| crystal | symmetry | method | v_L (polycrystal) [km/s] | v_t (polycrystal) [km/s] | Debye characteristic temperature from elastic data [K] |
|---|---|---|---|---|---|
| rock-salt CaS | Fm-3m | r²SCAN, from the elastic constants | 6.78 | 4.09 | 470 |